Co2Be3 (R-3m, no. 166) / DFT (r2SCAN) (remark: the magnetic order is undecided) / net magnetic moment per formula unit: 1.93 μB
Ru9Co (P-6m2, no. 187) / N12 (remark: another spin order may be lower) / magnetic moment: 1.19 μB per formula unit
Co2MnNi6 (C2/m) / DFT (PBEsol) (remark: another spin order may be lower) / magnetic moment: 10.11 μB/formula unit
HfCrCN (R3m, no. 160) / SCAN (remark: another spin order may be lower) / magnetic moment: 2.8 μB per formula unit
MnPd8Bi2 (Immm, no. 71) / DFT (r2SCAN) / net moment: 0.00 μB per formula unit
CrMn2Ni (P4/mmm, no. 123) / DFT (r2SCAN) (remark: doubtful) / net moment: 5.41 μB/formula unit
Be3Bi2P4 (P1) / r²SCAN+rVV10 / magnetic moment: 0.00 μB/formula unit
FeIrNi (I4mm) / DFT-LDA (remark: another spin order may be lower) / magnetic moment: 2.62 μB/formula unit